Simulation summary

When triclinic C10H16I2N4S2Zn (space group P-1) is calculated with r2SCAN+rVV10, the E_form is -0.14 eV/atom.

When Ag5Br4F (space group R3m) is calculated with r2SCAN+rVV10, the E_form is -0.47 eV/atom.

When rhombohedral HgZn3S3Se (space group R3m) is calculated with r2SCAN meta-GGA, the E_form is -0.76 eV/atom.

When Ru2PtAg (space group R3m) is calculated with DFT (PBEsol), the E_form is 0.11 eV/atom.

When hexagonal Mn2GeC (space group P6_3/mmc) is calculated with r2SCAN meta-GGA, the E_form is -0.07 eV/atom.

When La4IrO7 (space group C2/m) is calculated with r2SCAN meta-GGA, the E_form is -3.15 eV/atom.

We ran r2SCAN+rVV10 on RbSr2LaBr8 (space group P2/m) and found that its E_form is -2.23 eV/atom.

We ran optB88-vdW on rhombohedral SnAsTe3 (space group R3m) and found that its E_form is -0.09 eV/atom.

We ran r2SCAN meta-GGA on triclinic FeRhIr3 (space group P-1) and found that its E_form is -0.04 eV/atom.

We ran r2SCAN meta-GGA on cubic Mn3Co8Si5 (space group Pm-3m) and found that its E_form is -0.48 eV/atom.

When AuCuInGaTe4 (space group I-4) is calculated with r2SCAN meta-GGA, the E_form is -0.32 eV/atom.

We ran r2SCAN+rVV10 on rhombohedral ZrSnF6 (space group R-3) and found that its E_form is -3.38 eV/atom.

When MgCu2Al (space group Fm-3m) is calculated with r2SCAN meta-GGA, the E_form is -0.19 eV/atom.

When hexagonal Pd5Zn (space group P-62m) is calculated with r2SCAN meta-GGA, the E_form is -0.21 eV/atom.

When rhombohedral AlAgF6 (space group R-3) is calculated with SevenNet-0 (machine-learned potential), the E_form is -2.15 eV/atom.

We ran HSE06 hybrid DFT on trigonal BaScAu2Ga2 (space group P-3m1) and found that its E_form is -0.77 eV/atom.